Computed values

hexagonal MnNBr (P6̄m2) by HSE06 (remark: not the ground state) -> calculated band gap 1.92 eV
monoclinic BeLiBN₂ (Cm) by HSE06 -> calculated band gap 4.28 eV
TiSiC2 (P-4m2), -0.8% biaxial strain in the (110) plane by HSEsol (remark: doubtful: the step to a band edge, which was taken from another method's bands, may not hold here) -> calculated band gap 1.53 eV
ScAlN2 (P-4m2), +1% biaxial strain in the (001) plane by PBE -> calculated band gap 2.14 eV
zinc-blende indium(III) phosphide, uniaxially strained by -0.5% along [111] by HSE06 -> calculated band gap 1.31 eV; vs lab value: unstrained InP (zincblende, F-43m): band gap 1.42 eV (direct)
BaAlGeH (P3m1) by r2SCAN0 -> calculated band gap 2.01 eV
anti-Ruddlesden–Popper Ca4As2O (I4/mmm) by HSE06 -> calculated band gap 1.94 eV
CaAl2Ge2 (P-3m1) by revPBE+D3(BJ) -> calculated band gap 0.00 eV